DFT results

We ran r2SCAN meta-GGA on In<sub>2</sub>MgY<sub>3</sub> (space group P4/mmm, no. 123) and found that its reflectance (450 nm) is 59 %, its reflectance (550 nm) is 57 %, its reflectance (633 nm) is 61 % and its reflectance (650 nm) is 62 %.

When AlGaPSb (space group Pmm2, no. 25) is calculated with PET-MAD-S 1.6 (machine-learned potential), the lowest optical phonon at the zone centre (negative if imaginary) is 80.14 cm⁻¹, the mean lattice thermal conductivity at 300 K is 27.78 W/(m K) and the mean lattice thermal conductivity at 300 K with a single isotope of each element is 28.55 W/(m K).

We ran r2SCAN meta-GGA on Ce<sub>2</sub>Na<sub>3</sub>S<sub>6</sub>Th (space group C2/m, no. 12) and found that its states at the Fermi level per eV per atom of its element (Ce 5d) is 0.82, its states at the Fermi level per eV per atom of its element (Ce 4f) is 1.91, its states at the Fermi level per eV per atom of its element (Th 6d) is 0.79, its states at the Fermi level per eV per atom of its element (Th 5f) is 0.31 and its states at the Fermi level per eV per atom of its element (S 3p) is 0.053.

When Br<sub>8</sub>K<sub>3</sub>PbRb<sub>3</sub> (space group R-3m, no. 166) is calculated with r²SCAN+rVV10, the energy above hull is 18 meV/atom, the cohesive energy is 3.14 eV/atom, the density is 3.42 g/cm³ and the formation energy with spin-orbit coupling is -1.771 eV/atom.

When HfIr<sub>4</sub>Si<sub>3</sub>Y<sub>2</sub> (space group P-4m2, no. 115) is calculated with r2SCAN meta-GGA, the resistivity times mean free path along worst axis is 34.9 ×10⁻¹⁶ Ω m².

When CaFeO<sub>6</sub>Si<sub>2</sub> hedenbergite is calculated with rev-vdW-DF2, the energy of formation is -2.65 eV per atom. When it is measured, the formation enthalpy is -2843.4 kJ/mol (hedenbergite, 298.15 K).

We ran r²SCAN+rVV10 on orthorhombic CaBr<sub>2</sub>(100) on a cubic InP(111)B substrate and found that its work of separation is 0.551 J/m², its shortest distance across is 2.76 Å and its interface dipole is -0.0807 eV.

We ran r2SCAN meta-GGA on YAg3Se3 (space group R-3) and found that its strongest infrared line is 143 cm-1, its strongest infrared line's intensity is 626 km/mol, its total infrared intensity is 1554 km/mol and its highest polar longitudinal frequency is 204 cm-1.

We ran DFT-LDA on CoNiSe<sub>6</sub>Y<sub>2</sub> (space group R-3, no. 148) and found that its energy of formation is -1.00 eV per atom.

When C<sub>4</sub>H<sub>12</sub>Cu<sub>2</sub>F<sub>4</sub>N<sub>2</sub>O<sub>4</sub> (space group C2/c, no. 15) is calculated with r²SCAN+rVV10, the shear modulus is 10.3 GPa, the Young's modulus is 26.6 GPa, the Poisson ratio is 0.29, the density is 2.37 g/cm³, the hydrostatic bulk modulus is 16.2 GPa and the universal anisotropy index is 2.2.

When Hf<sub>2</sub>PtS<sub>2</sub>Se<sub>4</sub> (space group Cm, no. 8) (+2% [001] uniaxial strain, lateral dimensions fixed) is calculated with r²SCAN+D3(BJ), the mean distance to the nearest neighbour is 2.516 Å, the shortest distance from Se to its first shell of neighbours is 2.517 Å and the longest distance from Se to its first shell of neighbours is 2.719 Å.

We ran r²SCAN+rVV10 on Mn<sub>2</sub>S<sub>6</sub>Sn (space group C2/m, no. 12) (calculated at 600 K) and found that its cubic forces at classical thermal displacements percent of harmonic is 24, its four phonon percent of heat carrying phonons scattering is 9 and its tunnelling percent of conductivity is 3.

We ran vdW-DF3-opt2 on rutile O<sub>2</sub>Ti and found that its elastic constant C33 is 488 GPa, its elastic constant C44 is 120 GPa and its elastic constant C66 is 226 GPa. As measured, it has a C33 of 480 GPa (rutile, 298 K), a C44 of 125 GPa (rutile, single crystal, 293 K) and a C66 of 193 GPa (rutile, single crystal).

We ran r²SCAN+rVV10 on cubic CdS(110) on a tetragonal ThOS(001) substrate and found that its work of separation is 0.70 J/m², its shortest distance across is 2.59 Å and its interface dipole is -0.04 eV.

We ran r²SCAN+U on CrP3O9 (space group P21/c) and found that its rms displacement at 298 K (Cr, a) is 0.067 Å, its rms displacement at 298 K (Cr, b) is 0.072 Å, its rms displacement at 298 K (Cr, c) is 0.068 Å, its rms displacement at 298 K (P, a) is 0.082 Å, its rms displacement at 298 K (P, b) is 0.078 Å and its rms displacement at 298 K (P, c) is 0.076 Å.

We ran r2SCAN meta-GGA on La<sub>2</sub>Sn<sub>2</sub>Zn (space group C2/m, no. 12) and found that its elastic constant (C44) is 61.1 GPa, its elastic constant (C55) is 29.3 GPa, its elastic constant (C66) is 33.2 GPa, its elastic constant (C15) is 14.8 GPa, its elastic constant (C25) is -1.0 GPa and its elastic constant (C35) is 13.9 GPa.

We ran r²SCAN with HSE06 band edges on Fe on Zn's site in ZnBe3Se4 (space group P-43m) (remark: further charges may be stable) and found that its zero phonon line (hole capture at charge -1) is 2.59 eV, its relaxation energy (hole capture at charge -1) is 0.15 eV, its emission peak if radiative (hole capture at charge -1) is 2.44 eV and its emission width at 300 K (hole capture at charge -1) is 0.21 eV.

We ran r2SCAN meta-GGA on Mg<sub>14</sub>SiZn (space group Amm2, no. 38) and found that its states at the Fermi level is 0.40 per eV per atom.

When BaF<sub>12</sub>P<sub>2</sub> (space group P1, no. 1) is calculated with r²SCAN+rVV10 and r²SCAN, the strongest infrared line is 803 cm-1, the strongest infrared line's intensity is 757 km/mol, the total infrared intensity is 4501 km/mol and the highest polar longitudinal frequency is 961 cm-1.

We ran r²SCAN+U on F<sub>4</sub>InMn (space group P-1, no. 2) and found that its gap slope with pressure is 30.4 meV/GPa, its calculated gap slope with log volume is -2.68 eV, its log moment slope with log volume is 0.01 and its hydrostatic bulk modulus is 88.1 GPa.

When I<sub>2</sub>PbY<sub>2</sub> (space group R-3m, no. 166) is calculated with r²SCAN+rVV10, the volume is 35.4 Å³ per atom.

We ran r2SCAN meta-GGA on K2NiF4-type Ca<sub>2</sub>GeO<sub>4</sub> (space group I4/mmm, no. 139) (under biaxial strain of +1.5% in the (100) plane, other dimensions fixed) and found that its onset of strong absorption (10 per μm) is 5.043 eV, its reflectance at 589 nm is 10.40 %, its refractive index at 589 nm is 1.952, its extinction coefficient at 589 nm is 0.000, its refractive index at 193 nm is 2.569 and its extinction coefficient at 193 nm is 0.467.

We ran r²SCAN+rVV10 on PtSb<sub>2</sub>Sr<sub>2</sub> (space group C2/m, no. 12) and found that its permittivity at 633 nm (ε1) is 6.4 and its permittivity at 633 nm (ε2) is 9.9.

When ThGe (space group Pnma) is calculated with r2SCAN meta-GGA, the bulk modulus is 87 GPa.